We ran DFT-r2SCAN on AuPt3La4 [Pmm2] and found that its plasma frequency ωp is 4.62 eV, its root-mean-square Fermi velocity is 5.21 ×10⁵ m/s, its ρ·λ is 12.7 ×10⁻¹⁶ Ω m², its lowest plasma frequency ωp is 3.62 eV, its highest plasma frequency ωp in any direction is 5.53 eV and its ρ0λ along the best axis is 9.05 ×10⁻¹⁶ Ω m².
When ordered K1.5Na0.5MoO4 [C2/c] is calculated with r2SCAN with spin–orbit coupling, the r2SCAN band gap with spin-orbit coupling is 4.88 eV.
When La2BiO2 [I4/mmm] (+3.38% shear strain between [001] and [100]) is calculated with DFT (LDA), the electronic density of states near the Fermi level (within about 0.2 eV) is 0.156 states/eV per atom, the strain energy per atom is 2.237 meV atom⁻¹ and the shear component of the stress tensor is 0.944 GPa.
We ran DFT-HSE06 on Sc2AsP [P4/mmm] and found that its calculated E_gap is 0.0 eV.
We ran r2SCAN+rVV10 shifted to the HSE06 gap on TaURbS6 [P312] and found that its calculated absorption onset energy minus bandgap is 0.16 eV, its direct optical absorption onset E_onset at 10 μm⁻¹ is 2.35 eV, its linear absorption coefficient (direct transitions, 589 nm) is 3.5 per μm and its photovoltaic efficiency limit of a 0.5 μm film from direct optical transitions is 20.9 %.
When Zr6C [P-31m] is calculated with PET-OMAD-S (machine-learned potential), the Voigt–Reuss–Hill shear modulus is 41.12 GPa, the E_VRH is 107.3 GPa, the elastic modulus C11 is 145.3 GPa, the elastic modulus C12 is 64.70 GPa, the elastic modulus C13 is 59.98 GPa and the elastic modulus C33 is 168.7 GPa.
We ran DFT-r2SCAN on BaGaTeO6 [P-31c] and found that its √⟨u²⟩ per Cartesian component for Ba at 298 K is 0.104 Å, its √⟨u²⟩ per Cartesian component for Ga at 298 K is 0.090 Å, its √⟨u²⟩ per Cartesian component for Te at 298 K is 0.083 Å and its √⟨u²⟩ per Cartesian component for O at 298 K is 0.107 Å.
We ran DFT-r2SCAN on Li6Be3(BO3)4 [P-1] and found that its distance to the convex hull is 0.0 meV atom⁻¹, its cohesive energy of the solid is 5.82 eV per atom and its mass per unit volume is 2.37 g/cm^3.
When Ba3SiO [Imma] is calculated with DFT-PBEsol, the mass per unit volume is 5.132 g/cm^3, the mean nearest-neighbour distance is 2.793 Å, the lattice parameter along the a axis is 7.456 Å, the unit cell dimension b is 10.61 Å, the lattice parameter c is 7.463 Å and the average of the 2 shortest interatomic distances from the Ba site is 2.689 Å.
We ran r2SCAN shifted to the HSE06 gap on Na2S3 [C2/c] and found that its 589 nm refractive index for polarization 37° off the c-axis is 1.85, its refractive index along the b axis at 589 nm is 2.16 and its index of refraction at 589 nm along a principal axis tilted 48° from a is 2.51.
When an Al_Zn center in VZnAgO4 [I-4] (chemical potentials set by the host's decomposition products) is calculated with r2SCAN with HSE06 band edges (remark: further charges may be stable), the E_form at the VBM (q = +1) is -0.96 eV.
We ran MEAM (force field) on Ni5Mn4 [I4/mmm] (remark: not the ground state) and found that its Voigt–Reuss–Hill shear modulus is 60.19 GPa, its E_VRH is 160.8 GPa, its elastic modulus C11 is 251.0 GPa, its elastic modulus C12 is 96.42 GPa, its elastic modulus C13 is 137.8 GPa and its elastic modulus C33 is 221.5 GPa.
When SnPd5Sb [P4/mmm] is calculated with DFT-r2SCAN, the real permittivity ε′ at 633 nm is -13 and the optical dielectric constant (imaginary part, 633 nm) is 21.
When ordered ZnSiSb0.5P1.5 [C2] is calculated with perturbation theory (r2SCAN), the high-frequency dielectric constant used as input to AMSET is 10.9.
When Sr2AgZn [P4/mmm] is calculated with DFT-r2SCAN, the nearest-neighbour bond length d(Sr–Zn) is 3.36 Å and the nearest-neighbour bond length d(Sr–Ag) is 3.38 Å.
When Nb2Fe [P4/mmm] is calculated with DFT-r2SCAN, the mass per unit volume is 8.42 g/cm^3, the energy above the convex hull of competing phases is 88 meV atom⁻¹, the cohesive energy of the solid is 5.78 eV per atom and the DOS at the Fermi level is 0.69 per eV per atom.